{"formula": "Ag3SbTe3", "sg": "Pnma, #62", "xc": "r2SCAN+D4", "unit cell volume [Å³]": 824.9, "number of atoms in the cell": 28, "volume per atom [Å³]": 29.46}
{"formula": "ordered In0.6Al0.4P0.4Sb0.6", "sg": "R3m, #160", "xc": "N12", "unit cell volume (hexagonal axes, 30 atoms) [Å³]": 843.8}
{"formula": "AlAgSi2As4", "sg": "I-4, #82", "xc": "HSE06+D3", "unit cell volume (16 atoms) [Å³]": 342.4, "volume per atom [Å³]": 21.40}
{"formula": "MnFePt6", "sg": "P4/mmm", "xc": "SevenNet-l3i5 (machine-learned potential)", "unit cell volume [Å³]": 118.5, "number of formula units Z": 1}